Calculated properties

[r2SCAN+U] Ba3Fe2O7 (space group Ccce, No. 68): total spin moment = 8.00 μB/formula unit
[DFT-LDA] Ba2LuRuO6 (space group Fm-3m) (remark: other calculations of this phase find no net moment): magnetic moment = 2.81 μB/formula unit
[DFT (PBE)] HoIrB2 (space group Pnma, No. 62) (remark: 4f moments left out): total spin moment = 0.00 μB/formula unit
[r2SCAN meta-GGA] Mn5Ni2Bi4 (space group F-43m, No. 216): magnetic moment = 22.42 μB per formula unit
[r2SCAN meta-GGA] ScHf3N4 (space group Pm-3m, No. 221): magnetic moment = 0.00 μB/formula unit
[DFT-LDA] tetragonal ferrous telluride (space group P4/nmm, No. 129) (remark: other calculations of this phase find no net moment): magnetic moment per formula unit = 1.39 μB
[r2SCAN meta-GGA] ScMoSi (space group P-62m, No. 189) (remark: the magnetic order is undecided): total spin moment = 0.7 μB/formula unit
[MVS] Fe3Co4 (space group I4/mmm, No. 139): net moment = 16.01 μB/formula unit
[r2SCAN+rVV10] NbPSe3 (space group R-3, No. 148): magnetic moment = 0.00 μB per formula unit
[r2SCAN+rVV10] Rb2VO3 (space group Cmce, No. 64): total magnetic moment per formula unit = 0.00 μB
[HSE06 hybrid DFT] Pb2SnO6 (space group Pnnm, No. 58): total spin moment per formula unit = 0.00 μB
[LDA (VWN)] VSnS4 (space group Cmmm, No. 65) (remark: another spin order may be lower): magnetic moment per formula unit = 0.97 μB